First-principles data

1. Fe15Co12Cu2Ga3 (R-3m): r²SCAN unit-cell volume (hexagonal axes) 1129 Å³, number of formula units Z 3, volume per atom 11.76 Å³
2. Ca4Ga2N (I41/amd): PET-OMAD-S (machine-learned potential) volume of the unit cell (28 atoms) 627.0 Å³
3. ScSbTe (I4/mmm): r2SCAN+D3(BJ) cell volume (12 atoms) 302.5 Å³
4. fluorite-type LaH2 (Fm-3m): r²SCAN unit cell volume 182.0 Å³, number of atoms in the cell 12
5. Pd3AgCu2Sn2 (Pm): GGA-PBE volume of the conventional unit cell (Z = 1) 130.9 Å³, volume per atom 16.36 Å³
6. Pd5Ag2CuAuSn3 (Cm): PET-MAD-S 1.6 (machine-learned potential) unit-cell volume 404.4 Å³, number of formula units Z 2
7. cadmium aluminum oxide (CdAl2O4) (P-42m): r²SCAN volume of the conventional unit cell (7 atoms) 91.54 Å³, volume per atom 13.08 Å³
8. tin(IV) oxide (SnO2) (P6_322): r2SCAN-L conventional cell volume (12 atoms) 285.5 Å³
9. Mn2NiBe (P4mm): r2SCAN+rVV10 unit cell volume (8 atoms) 89.20 Å³, volume per atom 11.15 Å³
10. AgSnTeI (P3m1): r²SCAN conventional cell volume (Z = 1) 137.6 Å³
11. Cs5GdO4 (P-1): r²SCAN cell volume (20 atoms) 560.0 Å³, volume per atom 28.00 Å³
12. MgHg7S2Te6 (Pm): PET-OMat-S (machine-learned potential) volume of the conventional unit cell 553.8 Å³, number of formula units Z 1
13. Ca2MgGa3 (R-3m): r²SCAN conventional cell volume (hexagonal axes, Z = 3) 390.3 Å³, volume per atom 21.68 Å³
14. PdNiGeSi (Pmn2_1): r²SCAN cell volume V (8 atoms) 112.8 Å³, volume per atom 14.10 Å³
15. Hf5Ga6 (Cmmm): r²SCAN unit cell volume 398.0 Å³, number of formula units Z 2, volume per atom 18.09 Å³
16. MgAl2F8 (C2/m): HSE06+D3(BJ) unit cell volume 315.8 Å³, number of atoms in the cell 22, volume per atom 14.36 Å³
17. AgMg2InTe4 (I-4): r²SCAN conventional cell volume (16 atoms) 543.0 Å³
18. C16 Zr2Ni: r2SCAN+SOC unit-cell volume (Z = 4) 219.6 Å³, volume per atom 18.30 Å³
19. CuMnMo2O8 (P-1): PBE+U volume of the conventional unit cell 323.5 Å³, number of formula units Z 2, volume per atom 13.48 Å³
20. In3Al2GaAs3Sb3 (P31m): r²SCAN cell volume V 346.1 Å³, number of atoms in the cell 12
21. TaMo6 (R-3): EAM (force field) unit cell volume (hexagonal axes) 333.6 Å³, number of formula units Z 3
22. LiEuGe2 (Pnma): PBE+U unit-cell volume 361.6 Å³, number of formula units Z 4
23. Rb2ZnGeSe4 (I-42m): LDA volume of the conventional unit cell 413.8 Å³, number of atoms in the cell 16
24. In3AlS6 (Cm): rVV10 conventional cell volume 465.9 Å³, number of formula units Z 2
25. Ta2WMo6 (C2/m): GGA-PBEsol unit-cell volume (18 atoms) 284.6 Å³
26. Tm4MgC2S2Br2 (P-3m1): r2SCAN+rVV10 cell volume 217.7 Å³, number of atoms in the cell 11
27. Ta4RuAl11 (C222): MACE-MPA-0 (machine-learned potential) unit-cell volume 493.3 Å³, number of formula units Z 2
28. Sb2F7 (P2_1/m): r²SCAN unit cell volume (Z = 4) 558.7 Å³
29. Pd3NiGe2Si2 (Pm): MACE-MPA-0 (machine-learned potential) volume of the conventional unit cell 119.1 Å³, number of formula units Z 1
30. Pb3Hf2S7 (I4/mmm): PET-OMat-S (machine-learned potential) volume of the unit cell (24 atoms) 602.7 Å³, volume per atom 25.11 Å³
31. PdS5 (C2/m): r²SCAN (remark: doubtful: it relaxed to a cell whose proportions differ from the given one's by over 8%) conventional cell volume 251.2 Å³, number of formula units Z 2
32. SrCa3Ga2 (P4mm): r2SCAN+SOC unit cell volume 190.8 Å³, number of formula units Z 1